Computed values

r2SCAN+U+rVV10 gives NiWO4 in P2/c a unit cell volume of 127.3 Å³ and a number of atoms in the cell of 12.

hybrid DFT (HSE06) gives WRu8 in I4/mmm a unit cell volume (18 atoms) of 244.0 Å³ and a volume per atom of 13.55 Å³.